Simulation summary

PET-OMAD-S (machine-learned potential) predicts that tetragonal barium chromate(VI) [I41/amd, #141] has a unit cell volume (Z = 4) of 418.8 Å³.
DFT (r2SCAN) gives trigonal InB5N2Sb4 [P3m1, #156] a unit-cell volume of 193.8 Å³ and a number of formula units Z of 1.
DFT (r2SCAN) gives cubic intermetallic TaW2Tc [F-43m, #216] a unit cell volume of 254.7 Å³ and a number of atoms in the cell of 16.
DFT (r2SCAN) gives rhombohedral cesium uranyl trinitrate [R-3c, #167] a unit-cell volume (hexagonal axes) of 1586 Å³, a number of formula units Z of 6 and a volume per atom of 16.52 Å³.
optB88-vdW predicts that Sr2SbBr [R-3m] has a unit cell volume (hexagonal axes) of 440.7 Å³ and a number of atoms in the cell of 12.
AM05 gives L12 AgPt3 a volume of the unit cell (Z = 1) of 60.71 Å³.
vdW-DF3-opt2 predicts that tetragonal Nb5Se2 (niobium selenide) [I4/mmm, #139] has a unit-cell volume of 261.2 Å³ and a number of formula units Z of 2.
DFT (r2SCAN) predicts that Sc4RhZn2Al [R-3m] has a unit cell volume (hexagonal axes) of 435.8 Å³ and a number of atoms in the cell of 24.
DFT (PBE) predicts that tetragonal Ge5Sn [I-4m2, #119] has a cell volume of 310.9 Å³, a number of formula units Z of 2 and a volume per atom of 25.91 Å³.
RPBE predicts that trigonal Al2PAs [P3m1, #156] has a unit cell volume of 271.2 Å³, a number of formula units Z of 3 and a volume per atom of 22.60 Å³.
hybrid DFT (HSE06) predicts that rhombohedral Al7PAs2Sb4 [R3m, #160] has a volume of the conventional unit cell (hexagonal axes, Z = 3) of 1096 Å³ and a volume per atom of 26.10 Å³.
rVV10 gives triclinic C6H6GaIO2 [P-1, #2] a conventional cell volume of 396.2 Å³ and a number of formula units Z of 2.
HSE06+D3(BJ) predicts that Sn2TiSe4Te2 [C2/m] (remark: doubtful: it relaxed to a cell whose proportions differ from the given one's by over 8%) has a cell volume V (Z = 2) of 448.4 Å³.
DFT (r2SCAN) gives tetragonal Cd2PI [I-42d, #122] a volume of the unit cell (16 atoms) of 515.7 Å³.
DFT (r2SCAN) gives L12 TaRh3 [Pm-3m] a cell volume V of 57.92 Å³, a number of formula units Z of 1 and a volume per atom of 14.48 Å³.
DFT (r2SCAN) predicts that TlAlPAs [R3m] has a cell volume V (hexagonal axes, Z = 3) of 300.3 Å³.
DFT (PBE) predicts that orthorhombic CuBeAlS3 (copper beryllium aluminum sulfide) [C222, #21] has a unit cell volume (Z = 4) of 414.7 Å³.
DFT (r2SCAN) gives orthorhombic V6GaC4 (vanadium gallium carbide) [Cmcm, #63] a volume of the conventional unit cell (44 atoms) of 456.3 Å³.
PBEsol+D3 gives rhombohedral SrSiH6 [R-3m, #166] a cell volume (hexagonal axes) of 221.9 Å³ and a number of atoms in the cell of 24.
SevenNet-0 (machine-learned potential) gives tetragonal Ti2Pt2Ni2InAl [P-4m2, #115] a cell volume V of 119.7 Å³, a number of formula units Z of 1 and a volume per atom of 14.96 Å³.
MEAM (force field) predicts that L10 FeNi [P4/mmm] has a cell volume of 23.02 Å³ and a number of atoms in the cell of 2.
DFT (PBE) predicts that HgCd3S3Se [P3m1] has a volume of the unit cell of 217.1 Å³, a number of atoms in the cell of 8 and a volume per atom of 27.14 Å³.
DFT (PBEsol) predicts that monoclinic intermetallic MgLa2Y [C2/m, #12] (remark: doubtful: it relaxed to a cell whose proportions differ from the given one's by over 8%) has a unit cell volume (Z = 4) of 492.9 Å³.
DFT (r2SCAN) gives cubic HgGa2O4 (mercury gallium oxide) [Fd-3m, #227] a cell volume V (Z = 8) of 659.1 Å³.